DFT results

CoCuO$_2$ delafossite, temperature: 300, grain: 20
functional: HSE06
lattice thermal conductivity along the c axis at 300 K (BTE, HSE06): 119.36 W/mK

tetragonal PtS in P4$_2$/m, tetragonal, temperature: 300
functional: HSE06
lattice thermal conductivity along the c axis at 300 K (BTE, HSE06): 38.99 W/mK

AgInSi2As4 in I-4, temperature: 300, grain: 50
functional: HSE06
lattice thermal conductivity along the c axis at 300 K (BTE, HSE06): 6.63 W/mK
bulk-normalised phonon thermal conductivity κ$_{ph}$/κ$_{ph}$,bulk at grain size d = 50 nm and T = 300 K (HSE06): 32 %

alpha-BiB$_3$O$_6$ in C2, monoclinic, temperature: 300
functional: HSE06
lattice thermal conductivity along the c axis at 300 K (BTE, HSE06): 2.95 W/mK

orthorhombic Zn$_2$MgTe$_3$ in Imm2, orthorhombic, temperature: 300
functional: HSE06
lattice thermal conductivity along the c axis at 300 K (BTE, HSE06): 13.06 W/mK